Compound, Method, Remark, Computed electronic gap counting tail states [eV]
amorphous Si80Al20 oxynitride with 32% N, HSE06, a learned potential made the glass, 4.754